Formula & Symmetry & Method & Harmonic heat capacity per volume at 298 K by r2SCAN [MJ/(m³·K)] \\
\hline
Gd$_2$NF$_3$ & No. 115 & derived from harmonic phonons (r2SCAN, with PBEsol's Born charges) & 2.47 \\